Calculated properties

EuCoP in #194 / r2SCAN / volume of the unit cell 110.3 Å³ / number of formula units Z 2
Ba3La in #225 / rMS-RPBEl / volume of the unit cell 908.5 Å³ / number of atoms in the cell 16
BaAg2GeS4 in #23 / r2SCAN / volume of the unit cell 382.4 Å³ / number of atoms in the cell 16
FeAl3Si2 in I-42m / r2SCAN / volume of the unit cell (Z = 4) 343.9 Å³
Ba2Pt3O4Cl2 in #139 / PBE / volume of the unit cell 492.6 Å³ / number of formula units Z 2
TaTi2Mo3Al2 in #5 / PBEsol / volume of the unit cell 249.1 Å³ / number of atoms in the cell 16 / volume per atom 15.57 Å³
KNaH2O2 in Pm / PBE / volume of the unit cell 90.05 Å³ / number of formula units Z 1
Cu2Se in Pn-3m / LDA / volume of the unit cell 134.2 Å³ / number of atoms in the cell 6 / volume per atom 22.37 Å³
RaPdBr6 in #166 / PBEsol / volume of the unit cell (hexagonal axes, Z = 3) 714.5 Å³ / volume per atom 29.77 Å³
Rb2NaZrOF5 in I4mm / r2SCAN / volume of the unit cell 329.8 Å³ / number of atoms in the cell 20
Pt2Ni2GeSi3 in P4mm / PET-OMat-S (machine-learned potential) / volume of the unit cell (8 atoms) 110.4 Å³
Mg3TaNb2N6 in #12 / r2SCAN+SOC / volume of the unit cell 250.0 Å³ / number of atoms in the cell 24
LaPd6Sn in #123 / r2SCAN / volume of the unit cell (Z = 1) 138.2 Å³ / volume per atom 17.27 Å³
Rb2Ag2SnSe4 in #21 / PET-MAD-S 1.6 (machine-learned potential) / volume of the unit cell (Z = 2) 565.0 Å³
Rh2Bi3 in #194 / r2SCAN / volume of the unit cell 233.9 Å³ / number of formula units Z 2
NiBrCl2 in #2 / r2SCAN+U+rVV10 / volume of the unit cell (8 atoms) 193.9 Å³